## copper vanadium selenide (Cu₃VSe₄) (space group I4̄3m, #217)
GGA-PBEsol results
unit cell volume (Z = 2): 267.9 Å³

## HgRb₂H₄ (space group P2₁/m, #11)
r²SCAN results
unit cell volume: 324.8 Å³
number of formula units Z: 2